First-principles data

Compound, Space group, System, Theory, Remark, Result
Pd3AuGa2, Ibam, -, DFT-r2SCAN, -, interband contribution to ε2 at 3 eV 12; interband contribution to ε2 at 5 eV 6.5
Cs2Sb2SSe3, P1, -, DFT-r2SCAN, doubtful, hole effective mass mh* harmonically averaged over directions 3.700 m_e
Cd4GeS5, I4/mmm, -, DFT-PBEsol, "doubtful: differences from other cells or methods may come from unequal k-meshes, smearings or other settings", bulk elastic modulus 82 GPa
Rb3CuO2, P2_1/c, electrons in the conduction band, HSE06 + spin-orbit coupling, -, maximum power factor per unit relaxation time (PF/τ) at room temperature 3.5 ×10¹⁰ W/(m K² s); maximum power factor per unit relaxation time (PF/τ) at 600 K 9.9 ×10¹⁰ W/(m K² s); maximum power factor per unit relaxation time (PF/τ) at 900 K 17 ×10¹⁰ W/(m K² s)
K4ZnBi2, C2221, -, r²SCAN+rVV10 shifted to the HSE06 gap, -, calculated absorption onset energy minus bandgap 0.52 eV; direct absorption edge (α = 10 μm⁻¹) 1.97 eV; direct absorption coefficient at 589 nm 17 per μm; η_max of an ideal 0.5 μm thick solar cell (direct transitions only) 19.3 %
Cmcm InBr(010) on I4/mmm SnF4(001), -, -, r²SCAN+rVV10 with HSE06 band edges, -, valence band offset of InBr with respect to SnF4 5.56 eV; conduction band offset of InBr with respect to SnF4 1.32 eV
junction between β-Al0.75In0.5Ga0.75O3 and β-Ga0.75Al1.25O3 grown on β-Ga2O3(010), -, -, a dielectric-dependent hybrid + spin-orbit coupling, this method failed a lab check: barrier for holes, valence band offset of β-Al0.75In0.5Ga0.75O3 with respect to β-Ga0.75Al1.25O3 0.104 eV
RbGaGeBr6, P312, in the unit cell of RbScGeBr6, DFT-PBEsol, -, average high-frequency dielectric constant 3.693; directionally averaged long-wavelength refractive index 1.922